HSE06 predicts that Li5SbO5 in C2/m has an average distance from the Sb site to its 6 nearest neighbors of 1.978 Å.